Calculated properties

CaAs2O6 (P-31m, #162) was studied in r2SCAN+rVV10, where its unit-cell volume equals 102.3 Å³ and its number of atoms in the cell equals 9.
the lanthanum ruthenium platinum silicide LaRuPtSi2 (P4/nmm, #129) was studied in HSE03, where its unit-cell volume (Z = 2) equals 177.1 Å³ and its volume per atom equals 17.71 Å³.
Sn2GeSe6 (C2/m, #12) was studied in rev-vdW-DF2, where its unit-cell volume (18 atoms) equals 454.1 Å³ and its volume per atom equals 25.23 Å³.
Within rVV10, NaBa4B3N6 (Im-3m, #229) is found to have a unit-cell volume of 504.3 Å³ and a number of atoms in the cell of 28.